Calculated properties

tetragonal TiV2C (P4/nmm, tetragonal) was studied in r2SCAN, where its magnetic moment equals 0.00 μB per formula unit.